{"compound": "PbAsO2Cl", "space_group": "P212121", "method": "r2SCAN shifted to the HSE06 gap", "index of refraction for a-polarized light (589 nm)": 2.13, "refractive index n along [010] at λ = 589 nm": 2.16, "refractive index n in the crystallographic c direction at λ = 589 nm": 2.12}
{"compound": "C13H22N2O", "space_group": "P-1", "method": "r2SCAN+rVV10 shifted to the HSE06 gap", "refractive index at 589 nm in a direction 44° from the a axis": 1.60, "refractive index (589 nm, 32° from c)": 1.63, "refractive index at 589 nm in a direction 54° from the a axis": 1.68}
{"compound": "Li₃Cr₂TiSe₆", "space_group": "C2/m, monoclinic", "method": "r2SCAN shifted to the HSE06 gap", "refractive index (589 nm, 32° from c)": 2.72, "refractive index at 589 nm in a direction 13° from the a axis": 3.10, "refractive index n along [010] at λ = 589 nm": 3.38}
{"compound": "TlH₂Br₃", "space_group": "C2/c, monoclinic", "method": "r2SCAN shifted to the HSE06 gap + SOC", "index of refraction at 589 nm for light polarized perpendicular to the ab-plane": 1.93, "index of refraction for a-polarized light (589 nm)": 2.17, "refractive index n along [010] at λ = 589 nm": 2.24}
{"compound": "BaNiTeO₆", "space_group": "P312, trigonal", "method": "r2SCAN+U shifted to the HSE06 gap", "ordinary refractive index at 589 nm": 2.33, "refractive index n in the crystallographic c direction at λ = 589 nm": 2.10}
{"compound": "Mg₂Ti₃O₈", "space_group": "C2/m, monoclinic", "method": "r2SCAN shifted to the HSE06 gap", "refractive index nearly perpendicular to (100) at a wavelength of 589 nm": 2.07, "refractive index n along [010] at λ = 589 nm": 2.22, "refractive index (589 nm, 7° from c)": 2.22}
{"compound": "CaAu(SeO3)2", "space_group": "C2/c", "method": "r2SCAN shifted to the HSE06 gap", "refractive index at 589 nm in a direction 22° from the a axis": 1.85, "refractive index (589 nm, 24° from c)": 2.06, "refractive index n along [010] at λ = 589 nm": 2.51}
{"compound": "C8H10Cl2O4Pb2", "space_group": "P21/c", "method": "r2SCAN+rVV10 shifted to the HSE06 gap", "refractive index at 589 nm in a direction 48° from the a axis": 1.87, "refractive index n along [010] at λ = 589 nm": 1.90, "refractive index (589 nm, 42° from c)": 1.95}
{"compound": "LiFeSi2O6", "space_group": "C2/c", "method": "r2SCAN+U shifted to the HSE06 gap", "refractive index (589 nm, 35° from c)": 1.77, "refractive index n along [010] at λ = 589 nm": 1.79, "refractive index at 589 nm in a direction 15° from the a axis": 1.80}
{"compound": "Rb₂NpCl₈", "space_group": "P-1, triclinic", "method": "r2SCAN+rVV10 shifted to the HSE06 gap", "refractive index (589 nm, 43° from c)": 1.67, "principal refractive index at 589 nm (32° from b)": 1.68, "refractive index at 589 nm in a direction 41° from the a axis": 1.89}
{"compound": "Rb₄RhSbCl₁₂", "space_group": "P4/mmm, tetragonal", "method": "r2SCAN+rVV10 shifted to the HSE06 gap", "ordinary refractive index at 589 nm": 1.70, "refractive index n in the crystallographic c direction at λ = 589 nm": 1.63}
{"compound": "LiUBr₄", "space_group": "C2/m, monoclinic", "method": "r2SCAN+rVV10 shifted to the HSE06 gap", "refractive index at 589 nm in a direction 28° from the a axis": 1.96, "refractive index (589 nm, 18° from c)": 1.99, "refractive index n along [010] at λ = 589 nm": 2.14}
{"compound": "K₂Zn₂MnS₄", "space_group": "C2/m, monoclinic", "method": "r2SCAN shifted to the HSE06 gap", "refractive index at 589 nm nearly normal to the ab plane": 2.16, "refractive index n along [010] at λ = 589 nm": 2.23, "refractive index at 589 nm in a direction 4° from the a axis": 2.25}
{"compound": "SrCa₂BiP", "space_group": "P4/mmm, tetragonal", "method": "r2SCAN+rVV10 shifted to the HSE06 gap", "ordinary refractive index at 589 nm": 3.55, "refractive index n in the crystallographic c direction at λ = 589 nm": 3.78}
{"compound": "C₃₄H₃₀N₄O₁₂", "space_group": "P-1, triclinic", "method": "r2SCAN+rVV10 shifted to the HSE06 gap", "refractive index at 589 nm in a direction 20° from the a axis": 1.60, "refractive index (589 nm, 47° from c)": 2.03, "principal refractive index at 589 nm (38° from b)": 2.37}
{"compound": "Sr₃Ta₄O₁₂F₂", "space_group": "R-3m, rhombohedral", "method": "r2SCAN shifted to the HSE06 gap", "ordinary refractive index at 589 nm": 2.03, "refractive index n in the crystallographic c direction at λ = 589 nm": 1.97}
{"compound": "RbLiPbSe2", "space_group": "C2/m", "method": "r2SCAN+rVV10 shifted to the HSE06 gap", "refractive index (589 nm, 37° from c)": 2.45, "refractive index n along [010] at λ = 589 nm": 2.55, "refractive index at 589 nm in a direction 34° from the a axis": 2.71}
{"compound": "C₁₈H₂₀Ag₂N₈", "space_group": "P-1, triclinic", "method": "r2SCAN+rVV10 shifted to the HSE06 gap", "principal refractive index at 589 nm (25° from b)": 1.63, "refractive index at 589 nm in a direction 40° from the a axis": 1.88, "refractive index (589 nm, 39° from c)": 1.93}
{"compound": "Cs₂Tl₄O₇", "space_group": "P-31m, trigonal", "method": "r2SCAN shifted to the HSE06 gap", "ordinary refractive index at 589 nm": 2.53, "refractive index n in the crystallographic c direction at λ = 589 nm": 2.39}
{"compound": "Pb₄SeCl₆", "space_group": "Cm, monoclinic", "method": "r2SCAN+rVV10 shifted to the HSE06 gap", "refractive index at 589 nm in a direction 51° from the a axis": 2.51, "refractive index n along [010] at λ = 589 nm": 2.53, "refractive index (589 nm, 20° from c)": 2.58}
{"compound": "CsMoSbO₆", "space_group": "Ima2, orthorhombic", "method": "r2SCAN shifted to the HSE06 gap", "index of refraction for a-polarized light (589 nm)": 2.12, "refractive index n along [010] at λ = 589 nm": 2.19, "refractive index n in the crystallographic c direction at λ = 589 nm": 2.11}
{"compound": "KNaCuCl3", "space_group": "Cmcm", "method": "r2SCAN shifted to the HSE06 gap", "index of refraction for a-polarized light (589 nm)": 1.70, "refractive index n along [010] at λ = 589 nm": 1.68, "refractive index n in the crystallographic c direction at λ = 589 nm": 1.69}
{"compound": "KFe₃(HAsO₄)₂(AsO₄)₂", "space_group": "C2/c, monoclinic", "method": "r2SCAN+U shifted to the HSE06 gap", "index of refraction at 589 nm for light polarized perpendicular to the ab-plane": 1.81, "refractive index n along [010] at λ = 589 nm": 1.84, "index of refraction for a-polarized light (589 nm)": 1.85}
{"compound": "B4 MgSe", "measured": "MgSe (phase not stated): refractive index = 2.44 (at 589 nm); MgSe (rock salt, Fm-3m): refractive index = 2.44 (at 589 nm)", "method": "r2SCAN+rVV10 shifted to the HSE06 gap", "ordinary refractive index at 589 nm": 2.16, "refractive index n in the crystallographic c direction at λ = 589 nm": 2.18}